{"formula": "KNb3O8", "sg": "P21/c", "case": "(10-2) surface", "xc": "r²SCAN", "surface energy γ [J/m2]": 0.6}